Calculated properties

Holes in SrBi6V4O20 (P-1) was studied in HSE06 with spin–orbit coupling, where its Seebeck coefficient at 900 K and a carrier concentration of 1e+18 cm⁻³ equals 737 μV/K, its Seebeck coefficient at 900 K and a carrier concentration of 1e+19 cm⁻³ equals 538 μV/K, its Seebeck coefficient at 900 K and a carrier concentration of 1e+20 cm⁻³ equals 339 μV/K and its Seebeck coefficient at 900 K and a carrier concentration of 1e+21 cm⁻³ equals 134 μV/K.
Conduction electrons in orthorhombic Ba$_2$Si$_5$N$_8$ (No. 31) was studied in r²SCAN with spin–orbit coupling, where its Seebeck coefficient at 900 K and a carrier concentration of 1e+18 cm⁻³ equals -704 μV/K, its Seebeck coefficient at 900 K and a carrier concentration of 1e+19 cm⁻³ equals -506 μV/K, its Seebeck coefficient at 900 K and a carrier concentration of 1e+20 cm⁻³ equals -308 μV/K and its Seebeck coefficient at 900 K and a carrier concentration of 1e+21 cm⁻³ equals -122 μV/K.
Holes in Y4MgSe7 (Cm) was studied in r²SCAN with spin–orbit coupling (remark: The undoped crystal's own electrons and holes change the coefficient by 10 μV/K or more up to 10¹⁸ per cm³ at 900 K, and the second set's often at heavier doping and lower temperature too. Those values hang on the gap, and on giving electrons and holes the same relaxation time. r2SCAN usually makes a gap too narrow. HSE06 gives these bands a gap of 1.31 eV), where its Seebeck coefficient at 900 K and a carrier concentration of 1e+18 cm⁻³ equals 542 μV/K, its Seebeck coefficient at 900 K and a carrier concentration of 1e+19 cm⁻³ equals 408 μV/K, its Seebeck coefficient at 900 K and a carrier concentration of 1e+20 cm⁻³ equals 219 μV/K and its Seebeck coefficient at 900 K and a carrier concentration of 1e+21 cm⁻³ equals 76 μV/K.
Within HSE06 with spin–orbit coupling, holes in AuAlTe2 (Pccm) is found to have a Seebeck coefficient at 900 K and a carrier concentration of 1e+18 cm⁻³ of 577 μV/K, a Seebeck coefficient at 900 K and a carrier concentration of 1e+19 cm⁻³ of 381 μV/K, a Seebeck coefficient at 900 K and a carrier concentration of 1e+20 cm⁻³ of 203 μV/K and a Seebeck coefficient at 900 K and a carrier concentration of 1e+21 cm⁻³ of 93 μV/K.
Hole carriers in rhombohedral Rb$_3$CO$_3$F (No. 167) was studied in HSE06 with spin–orbit coupling (remark: The holes are so heavy that they may hop rather than move in bands, which the calculation assumes), where its Seebeck coefficient at 900 K and a carrier concentration of 1e+18 cm⁻³ equals 787 μV/K, its Seebeck coefficient at 900 K and a carrier concentration of 1e+19 cm⁻³ equals 588 μV/K, its Seebeck coefficient at 900 K and a carrier concentration of 1e+20 cm⁻³ equals 390 μV/K and its Seebeck coefficient at 900 K and a carrier concentration of 1e+21 cm⁻³ equals 186 μV/K.
Within r²SCAN with spin–orbit coupling, hole carriers in rhombohedral Cd$_2$TeS (No. 160) (remark: The undoped crystal's own electrons and holes change the coefficient by 10 μV/K or more up to 10¹⁹ per cm³ at 600 K and up to 10¹⁹ at 900 K, and the second set's often at heavier doping and lower temperature too. Those values, of which some even have their sign reversed, hang on the gap, and on giving electrons and holes the same relaxation time. r2SCAN usually makes a gap too narrow. HSE06 gives these bands a gap of 0.59 eV) is found to have a Seebeck coefficient at 900 K and a carrier concentration of 1e+18 cm⁻³ of -59 μV/K, a Seebeck coefficient at 900 K and a carrier concentration of 1e+19 cm⁻³ of 125 μV/K, a Seebeck coefficient at 900 K and a carrier concentration of 1e+20 cm⁻³ of 182 μV/K and a Seebeck coefficient at 900 K and a carrier concentration of 1e+21 cm⁻³ of 69 μV/K.
Within HSE06 with spin–orbit coupling, holes in La4Ti3O12 (R-3) is found to have a Seebeck coefficient at 900 K and a carrier concentration of 1e+18 cm⁻³ of 820 μV/K, a Seebeck coefficient at 900 K and a carrier concentration of 1e+19 cm⁻³ of 622 μV/K, a Seebeck coefficient at 900 K and a carrier concentration of 1e+20 cm⁻³ of 424 μV/K and a Seebeck coefficient at 900 K and a carrier concentration of 1e+21 cm⁻³ of 227 μV/K.
Hole carriers in HfZrO$_4$ (hafnium zirconate) (No. 115) was studied in HSE06 with spin–orbit coupling, where its Seebeck coefficient at 900 K and a carrier concentration of 1e+18 cm⁻³ equals 906 μV/K, its Seebeck coefficient at 900 K and a carrier concentration of 1e+19 cm⁻³ equals 708 μV/K, its Seebeck coefficient at 900 K and a carrier concentration of 1e+20 cm⁻³ equals 509 μV/K and its Seebeck coefficient at 900 K and a carrier concentration of 1e+21 cm⁻³ equals 312 μV/K.